Simulation summary

We ran DFT-r2SCAN on LaCu₂P₂ (space group P3̄m1) and found that its lanthanum 5d occupation number per atom is 2.2, its lanthanum 4f occupation number per atom is 0.2, its mean energy of the filled lanthanum 4f states measured from the Fermi level is -1.66 eV, its copper 3d occupation number per atom is 9.7, its mean energy of the filled copper 3d states measured from the Fermi level is -2.98 eV and its phosphorus 3p occupation number per atom is 4.0.

When CaAlGeF (space group P4/nmm) is calculated with DFT-r2SCAN, the 298 K rms displacement ⟨u_c²⟩^(1/2) of fluorine atoms is 0.112 Å and the r.m.s. amplitude of thermal vibration of F transverse to the c-axis at T = 298 K is 0.100 Å.

When the Y₄Ag₂ZnAl(101̄0) surface (space group R3̄m) (5.8 Å thick film) is calculated with HISS (remark: doubtful: it includes the strain energy of another functional's geometry), the surface energy σ is 1.3 J/m².

We ran DFT-r2SCAN on K2PuO4 (space group I4/mmm) and found that its heat of formation is -2.5 eV atom⁻¹.